Compound  Symmetry  System  Method  Work of adhesion to the MgO(001) surface from r2SCAN with the rVV10 van der Waals correction [J/m^2]  Interface energy γ$_{int}$ on MgO(001) from r²SCAN+rVV10 [J/m^2]
α-WB  I4$_1$/amd  partner: MgO(001)  r2SCAN+rVV10  1.79  2.58